Calculated properties

monoclinic Cu$_2$GeSe$_3$(010) on rhombohedral TiNb$_3$O$_6$(10-11) / r2SCAN+rVV10 with HSE06 band edges / valence offset (film less substrate): 0.51 eV / conduction offset (film less substrate): -0.36 eV
cubic ZnSe(110) on cubic Na$_2$Se(110) / r2SCAN+rVV10 with HSE06 band edges / valence offset (film less substrate): 0.651 eV / conduction offset (film less substrate): 0.0450 eV
hexagonal K$_3$Bi(0001) on trigonal Ge$_2$As$_2$Te$_5$(0001) / r2SCAN+rVV10 with HSE06 band edges / valence offset (film less substrate): 0.399 eV / conduction offset (film less substrate): 0.117 eV
orthorhombic TlI(010) on cubic SiC$_2$N$_4$(111) / r2SCAN+rVV10 with HSE06 band edges / valence offset (film less substrate): 1.11 eV
cubic AlP(110) on cubic Y$_2$O$_3$(110) / r2SCAN+rVV10 with HSE06 band edges / valence offset (film less substrate): 3.08 eV / conduction offset (film less substrate): -0.334 eV
Fm-3m SrS(100) on Fm-3m RbH(100) / r2SCAN+rVV10 with HSE06 band edges / valence offset (film less substrate): 0.752 eV / conduction offset (film less substrate): 0.267 eV
rhombohedral YOF(0001) on trigonal SrZn$_2$As$_2$(0001) / r2SCAN+rVV10 with HSE06 band edges / valence offset (film less substrate): -3.50 eV / conduction offset (film less substrate): 2.07 eV
orthorhombic Au$_2$O$_3$(010) on rhombohedral RbTmO$_2$(10-14) / r2SCAN+rVV10 with HSE06 band edges (remark: 4f levels left out) / valence offset (film less substrate): -0.256 eV / conduction offset (film less substrate): -2.87 eV
rhombohedral NaInS$_2$(10-14) on orthorhombic CoAsS(100), lattice match 2 / r2SCAN+rVV10 with HSE06 band edges / valence offset (film less substrate): -0.820 eV / conduction offset (film less substrate): 0.200 eV
hexagonal MoSe$_2$(0001) on SiO$_2$(101) [P4$_1$2$_1$2] / r2SCAN+rVV10 with HSE06 band edges / valence offset (film less substrate): 4.25 eV / conduction offset (film less substrate): -1.90 eV
cubic GaP(110) on tetragonal ZnSiAs$_2$(110) / HSE06 (remark: not checked against measurements) / valence offset (film less substrate): -0.39 eV / conduction offset (film less substrate): 0.13 eV
rhombohedral Ba$_3$Nb$_2$O$_8$(0001) on cubic CdF$_2$(111) / r2SCAN+rVV10 with HSE06 band edges / valence offset (film less substrate): 1.75 eV / conduction offset (film less substrate): 2.72 eV